Ca$_3$LaPd$_4$N$_4$ (calcium lanthanum palladium nitride) (P4/mmm) / r2SCAN+rVV10 / current spin polarisation (positive for majority spin) 0.0 % / root mean square Fermi velocity 4.07 10⁵ m/s / minimum plasma frequency over all directions 1.53 eV / ρ × λ 14.9 10⁻¹⁶ Ω m² / ρ × λ (best axis) 5.7 10⁻¹⁶ Ω m² / resistivity × electron MFP, worst axis 81.4 10⁻¹⁶ Ω m²
Mo$_2$O$_6$·H$_2$O (P$\bar{1}$) / r2SCAN+rVV10 / min. optical phonon freq. 69 1/cm / top of the phonon spectrum at Γ with the LO–TO correction applied 3607 1/cm